| formula | symmetry | case | theory | remark | result |
|---|---|---|---|---|---|
| vacancy-ordered double perovskite cesium hexabromotellurate | - | Se-for-Br substitution, on 1 of 24 sublattice sites | r2SCAN | - | net spin moment of the cell 1 μB; largest spin moment on one atom 0.259 μB |
| rhombohedral CsGeBr3 | R3m | - | HSE06 with spin–orbit coupling | - | undoped conductivity over relaxation time (a, 900 K) 0.00029 ×10¹⁸ per Ω m s; undoped conductivity over relaxation time (c, 900 K) 0.00032 ×10¹⁸ per Ω m s |
| cubic ScMgPtCu | F-43m, no. 216 | - | r2SCAN | - | states at the Fermi level per eV per atom of its element (Sc 3d) 0.94; states at the Fermi level per eV per atom of its element (Pt 5d) 0.19; states at the Fermi level per eV per atom of its element (Cu 3d) 0.095 |
| interface between TaSi2 and Si(111), with segregated P | - | - | r2SCAN with HSE06 band edges | this method failed its lab check | electron barrier 0.43 eV; hole barrier 0.69 eV |
| trigonal BaLaRh2Sb2 | P-3m1, no. 164 | - | r2SCAN+rVV10 | - | states at the Fermi level per eV per atom of its element (Ba 5d) 0.34; states at the Fermi level per eV per atom of its element (La 5d) 0.41; states at the Fermi level per eV per atom of its element (La 4f) 0.085; states at the Fermi level per eV per atom of its element (Rh 4d) 0.98; states at the Fermi level per eV per atom of its element (Sb 5s) 0.025; states at the Fermi level per eV per atom of its element (Sb 5p) 0.72 |
| ZrAgB | Cmcm | - | r2SCAN | - | interband ε2 (0.5 eV) 25; interband ε2 (0.75 eV) 21; interband ε2 (1 eV) 23; interband ε2 (1.25 eV) 27; interband ε2 (1.5 eV) 24; interband ε2 (2 eV) 16 |
| AlTa2O6 | P42/mnm | - | r2SCAN shifted to the HSE06 gap | - | refractive index at long wavelengths 2.41; electronic permittivity 5.83; refractive index at 589 nm 1.90; birefringence at long wavelengths 0.611; birefringence at 589 nm 0.131; onset of direct absorption at 1 per μm 1.54 eV |
| tetragonal Sr2ScO4 | I4/mmm, no. 139 | - | HSE06 | - | formation energy -2.72 eV/atom |